Calculated properties

iron oxide (FeO2) (space group I-42d) / r2SCAN meta-GGA / volume of the unit cell (Z = 4) 178.0 Å³
C12H8Cl5NO (space group P-1) / r2SCAN+rVV10 / volume of the unit cell 658.8 Å³ / number of formula units Z 2
ordered Hf0.5Zr1.5Fe2Cu (space group P1) / r2SCAN meta-GGA / volume of the unit cell (10 atoms) 153.1 Å³ / volume per atom 15.31 Å³
cesium potassium sulfide (Cs3KS2) (space group P-4m2) / DFT (PBEsol) / volume of the unit cell 244.9 Å³ / number of formula units Z 1
Chevrel-phase Mo3MgSe4 (space group P-1) / r2SCAN meta-GGA / volume of the unit cell (16 atoms) 334.4 Å³
C14 Mn2Hf (space group P6_3/mmc) / DFT (PBE) / volume of the unit cell (Z = 4) 169.1 Å³
Cu-Au-In compound Cu2AuIn (space group F-43m) / SCAN / volume of the unit cell (16 atoms) 245.4 Å³
rock-salt PbTe / PBEsol, at 300 K with vibrations, on the crystal relaxed again in that / volume of the unit cell 272.0 Å³ / number of atoms in the cell 8
CsRbK2Pt2Te4 (space group C2) / DFT (PBEsol) / volume of the unit cell 677.3 Å³ / number of formula units Z 2
copper magnesium fluoride (CuMgF5) (space group C2/c) / r2SCAN meta-GGA / volume of the unit cell 324.2 Å³ / number of formula units Z 4
Li-Ag-Al compound Li2AgAl (space group F-43m) / PET-MAD-S 1.6 (machine-learned potential) / volume of the unit cell (Z = 4) 247.2 Å³
NiBSb2 (space group P2/m) / r2SCAN+rVV10 / volume of the unit cell 858.2 Å³ / number of atoms in the cell 48 / volume per atom 17.88 Å³
HgCd4SeTe4 (space group I-4) / DFT (PBEsol) / volume of the unit cell 658.4 Å³ / number of formula units Z 2
TiCrP8 (space group C2) / r2SCAN meta-GGA (remark: doubtful) / volume of the unit cell 327.0 Å³ / number of formula units Z 2
NiAs-type NbS / DFT-LDA / volume of the unit cell 60.51 Å³ / number of atoms in the cell 4
SnSi5N8 (space group Pm) / HSE06 hybrid DFT / volume of the unit cell 157.8 Å³ / number of formula units Z 1